First-principles data

Calculations on SiGe(110)/tin dioxide (110) with r2SCAN+rVV10 yield a work of separation of 2.30 J m-2, a minimum atom–atom distance between film and substrate of 1.68 angstrom and an interfacial dipole of -0.834 eV.

Calculations on Fd-3m Si(110) on Ia-3 La2O3(110) with r2SCAN+rVV10 yield a work of separation of 1.95 J m-2, a minimum atom–atom distance between film and substrate of 1.69 angstrom and an interfacial dipole of 3.57 eV.

With r2SCAN+rVV10, we obtain for copper(111)/δ-NbN(100) a work of separation of 2.01 J m-2, a minimum atom–atom distance between film and substrate of 2.15 angstrom and an interfacial contact potential of 1.62 eV.

Calculations on Pm-3m TiTc(100) on Fm-3m CaTe(100) with r2SCAN+rVV10 (remark: this method failed a lab check: work of separation) yield a work of separation of 1.97 J m-2.

With r2SCAN+rVV10, we obtain for P42/mnm TiO2(100) on Fm-3m KH(100) a work of separation of 0.26 J m-2, a minimum atom–atom distance between film and substrate of 2.79 angstrom and an interfacial dipole of 1.41 eV.

With r2SCAN+rVV10, we obtain for osmium(0001)/aluminum(111) a work of separation of 5.47 J m-2, a minimum atom–atom distance between film and substrate of 2.62 angstrom and an interfacial contact potential of 1.26 eV.

With r2SCAN+rVV10, we obtain for Ir3Ge7(100)/dimolybdenum nitride (001) a work of separation of 2.76 J m-2 and a minimum atom–atom distance between film and substrate of 2.60 angstrom.

With r2SCAN+rVV10, we obtain for Fm-3m BaO(100) on I4mm BaSrTi2O6(110) [perovskite (100)] a work of separation of 3.03 J m-2, a minimum atom–atom distance between film and substrate of 1.96 angstrom and an interfacial dipole of -2.99 eV.

Calculations on ruthenium dioxide (101) (rutile type) covered by scandium trialuminide (111) with r2SCAN+rVV10 (remark: this method failed its lab check) yield a work of separation of 3.57 J m-2, a W_adh (upper limit 2 × metal surface energy) of 3.00 J m-2 and a Young's contact angle of 0 deg.

Calculations on Y5Si3(10-10)/neodymium monosulfide (100) with r2SCAN+rVV10 yield a work of separation of 1.40 J m-2, a minimum atom–atom distance between film and substrate of 2.75 angstrom and an interfacial contact potential of 0.491 eV.

With r2SCAN+rVV10, we obtain for Fm-3m TiN(100) on I4/mmm Ba2HfS4(001) (remark: this method failed a lab check: work of separation) a work of separation of 0.679 J m-2.

Calculations on tantalum carbide (100)/iridium oxide (110) with r2SCAN+rVV10 yield a work of separation of 2.92 J m-2, a minimum atom–atom distance between film and substrate of 1.97 angstrom and an interfacial contact potential of -2.38 eV.

With r2SCAN+rVV10, we obtain for P63/mmc Re(0001) on I4/mcm Mo5Ge3(110) a work of separation of 4.92 J m-2, a minimum atom–atom distance between film and substrate of 2.56 angstrom and an interfacial contact potential of 0.386 eV.

With r2SCAN+rVV10, we obtain for TiW(111) [bcc (111)]/titanium digermanide (010) a work of separation of 3.62 J m-2, a minimum atom–atom distance between film and substrate of 2.53 angstrom and an interfacial contact potential of -1.37 eV.

Calculations on InGaP2(001) [zincblende (100)]/SrN2O6(100) with r2SCAN+rVV10 yield a work of separation of 0.36 J m-2, a minimum atom–atom distance between film and substrate of 2.52 angstrom and an interfacial dipole of -0.37 eV.

With r2SCAN+rVV10, we obtain for CuBSe2(101)/BST50(100) [perovskite (110)] a work of separation of 0.633 J m-2, a minimum atom–atom distance between film and substrate of 1.36 angstrom and an interfacial dipole of 1.26 eV.